Calculated properties

When the N_O–C_O center in beta-Ga2O3 (space group C2/m) is calculated with DFT-HSE06 (remark: C_O–N_O(+4) may not be converged; the host may rearrange around C_O–N_O(+4)), the spin magnetic moment in the +4 charge state is 1 μB.